First-principles data

When anti-K2NiF4-type Sr4P2O is calculated with r²SCAN+rVV10 shifted to the HSE06 gap, the calculated energy difference ΔE (absorption onset minus band gap) is 0.07 eV, the optical absorption edge at 10 μm⁻¹ (direct transitions only) is 2.88 eV, the direct absorption coefficient at 589 nm is 2.9 per μm and the ideal PCE at 0.5 μm absorber thickness (direct transitions only) is 21.6 %.
We ran r²SCAN+rVV10 on FeNbS5 [P21/m] (at 600 K) (remark: metallic, and in good metals electrons carry most of the heat; the lattice part leaves out scattering by electrons, so may be too high) and found that its grain-interior phonon thermal conductivity parallel to a at 100 nm grain size is 0.78 W m⁻¹ K⁻¹, its single-grain lattice thermal conductivity κl (b axis, 100 nm grain) is 4.4 W m⁻¹ K⁻¹ and its κL ∥ c (within one 100 nm grain) is 0.85 W m⁻¹ K⁻¹.
We ran r²SCAN+rVV10 on C24H16Cd2N18 [P-1] and found that its exfoliation energy is 15.2 meV Å⁻², its exfoliation energy per atom is 17 meV per atom, its IE (monolayer) is 4.90 eV and its 1L electron affinity is 3.10 eV.
When La3Cu4Al4 [I-43m] is calculated with DFT (r2SCAN), the occupation n_3p per Al atom is 2.4 and the normalized first moment of the occupied Al 3p projected density of states about EF is -2.48 eV.
When ordered AgSn0.5Ge0.5Br3 [R3] (under uniaxial strain of -4.5% in the [0001] direction, other dimensions fixed) is calculated with TASK, the calculated min. direct gap is 3.764 eV.
When Sc2Ti4Ge3N3 [C2/c] is calculated with DFT (r2SCAN), the density of electronic states at εF is 0.48 per eV per atom.
When TlBrCl [Fmm2] is calculated with r²SCAN+rVV10, the net magnetization is 0.00 Bohr magnetons per atom.
When Nb3AlN2 [P6_3/mmc] (under biaxial strain of -3% in the (0001) plane, other dimensions fixed) is calculated with hybrid DFT (HSE06), the calculated bandgap energy is 0.00 eV.
When Ga2Se2S [Cm] is calculated with HSE06+D3(BJ), the directional harmonic mean hole mass ⟨1/mh*⟩⁻¹ is 0.516 m_0, the highest Γ-point phonon frequency of the simulation cell is 366.5 1/cm and the energy relative to the composition-weighted average of Ga2S3 and Ga2Se3 in their Cmc21 forms is 12.47 meV per atom.
When PdCuAgAu [P4mm] is calculated with DFT (r2SCAN), the real part of the relative permittivity at 633 nm is -11 and the imaginary relative permittivity (2nk) at 633 nm is 14.
When Zr5O6S4 [I4/mmm] is calculated with hybrid DFT (HSE06), the ΔHf is -2.84 eV per atom.
We ran hybrid DFT (HSE06) on Tl4Sc3US8 [R-3m] and found that its calculated bandgap energy is 0.21 eV.
We ran r²SCAN+D4 on Bi2PtTe4 [R-3m] and found that its V/N is 30.1 A^3/atom.
When Cd3AsI3 [Pm] is calculated with r²SCAN+rVV10, the energy above the ground-state hull is 15 meV per atom, the atomisation energy per atom is 2.13 eV per atom, the ρ is 5.13 g cm⁻³ and the ΔEf with SOC is -0.491 eV per atom.
We ran r²SCAN+U on TiVSiO5 [C2/c] and found that its net magnetization is 0.00 Bohr magnetons per atom.
When glassy Hf17.2Ti11La6.2O65.6 is calculated with r²SCAN+rVV10 (remark: a learned potential made the glass), the mass density is 7.217 g cm⁻³, the elastic modulus (E) is 128.732 GPa, the average coordination number of the cations is 6.299, the bond length (mean) is 2.142 angstrom and the per-atom formation energy is -3.626 eV per atom.
When copper antimony ditelluride (CuSbTe2) [Pna2_1] is calculated with r²SCAN+rVV10, the V/N is 29.8 A^3/atom.
We ran DFT (r2SCAN) on ThAu2Ge2 [I4/mmm] and found that its absorptive part of the interband relative permittivity at 3 eV is 15 and its absorptive part of the interband relative permittivity at 5 eV is 8.5.
We ran mBEEF on Al6P3AsSb2 [P3m1] and found that its V/N is 23.6 A^3/atom.
When SrPdAg3 [P21/m] is calculated with DFT (r2SCAN), the V/N is 21.2 A^3/atom.
We ran hybrid DFT (HSE06) on a (100)-oriented SrAuCuSi2 surface [I-4m2] (4.2 Å slab) (remark: doubtful: it includes the strain energy of another functional's geometry) and found that its E_surf is 0.98 J/m2.
When Na2CaNpBr8 [P2/m] is calculated with r²SCAN+U, the magnitude of ms(Np) with SOC is 2.84 μ_B.
We ran hybrid DFT (HSE06) on a gallium–vacancy defect pair (Ga_In–Vac_In) in bixbyite indium(III) oxide and found that its M_tot (q = 0) is 1 μ_B, its M_tot (q = -1) is 0 μ_B and its M_tot (q = -3) is 0 μ_B.
When ordered HgTe0.5Se0.25S0.25 [I-42m] is calculated with r²SCAN+rVV10, the orbital-resolved DOS at EF for Hg 5d (eV⁻¹ per Hg atom) is 0.002, the orbital-resolved DOS at EF for Te 5s (eV⁻¹ per Te atom) is 0.00, the orbital-resolved DOS at EF for Te 5p (eV⁻¹ per Te atom) is 0.016, the orbital-resolved DOS at EF for Se 4p (eV⁻¹ per Se atom) is 0.009 and the orbital-resolved DOS at EF for S 3p (eV⁻¹ per S atom) is 0.009.